First-principles data

- film of Al(110) on ScPt(110): r2SCAN+rVV10 work of separation 2.53 J/m², shortest distance across 2.47 Å, contact potential 0.546 eV
- C16H14CuI2N2O5 (space group #2): r2SCAN+rVV10 field gradient Vzz (Cu) -13.1 ×10²¹ V/m², field gradient's asymmetry (Cu) 0.97, quadrupole coupling size (Cu) 69.8 MHz, highest NQR line (Cu) 40.1 MHz
- Ge3Ni12Ta (space group #123): r²SCAN interband ε2 (3 eV) 15, interband ε2 (5 eV) 8.9
- Hf3NiRhAuAl3 (space group P-6): r²SCAN bulk modulus 159 GPa
- SiO2/Si(001) abrupt interface with Ge substituted for Si, 0.42×10¹⁴ per cm²: r²SCAN (remark: an idealized interface; this method failed its lab check) segregation energy (from the interior of Si) -0.06 eV, potential step from the dopant (rise of SiO2's bands against Si's) -0.01 eV
- Al2As7B3Ga2 (space group #160), +3% biaxial strain in the (0001) plane, other dimensions held: HSE mean distance to the nearest neighbour 2.257 Å, shortest distance from As to its first shell of neighbours 2.072 Å, longest distance from As to its first shell of neighbours 2.487 Å
- SnTa2 (space group #139), (105) face: r²SCAN surface energy 1.9 J/m²
- GaIrV, (10-10) slab, about 12 Å thick (on the ordered crystal's own axes): HSE density of states within about 0.2 eV of the Fermi level 0.501 states/eV per atom
- LaPt4Si12 (space group #204): r²SCAN (remark: metallic, and in good metals electrons carry most of the heat) bulk over shear modulus 8.10, longitudinal sound speed 4.83 km/s, transverse sound speed 1.57 km/s, mean sound speed 1.79 km/s, Debye temperature 206 K, minimum lattice thermal conductivity 0.66 W/(m K)
- AuGa2/GaP(110) contact: r2SCAN with HSE06 band edges (remark: this method failed a lab check: a barrier's change between two contacts on one III–V crystal; this method failed a lab check: a barrier's change between two nitrides or other such compounds on Si or Ge) electron barrier 1.42 eV, hole barrier 0.816 eV
- Cu8Ge (space group #139): r²SCAN bulk modulus 156 GPa
- AlGa2Ge2RuSc3 (space group #38): r²SCAN mean interband ε2 from 800 to 2500 nm 20
- Pt(001) coating on LiYF4(112): r2SCAN+rVV10 (remark: this method failed a lab check: a work of adhesion's change between two substrates) work of separation 0.53 J/m², work of adhesion (at most twice the metal's surface energy) 0.53 J/m², contact angle 142 degrees
- Ag2BaS4Ti (space group #23): HSE06+SOC undoped conductivity over relaxation time (a, 900 K) 0.0025 ×10¹⁸ per Ω m s, undoped conductivity over relaxation time (b, 900 K) 0.0022 ×10¹⁸ per Ω m s, undoped conductivity over relaxation time (c, 900 K) 0.0037 ×10¹⁸ per Ω m s
- GeO2 (space group #87): r²SCAN bulk modulus 148 GPa [experimental value: GeO2 (rutile, P42/mnm): bulk modulus = 258 GPa (K' fixed at 7)]
- P2O2Te (space group I4/mmm): rMS-RPBEl volume 14 Å³ per atom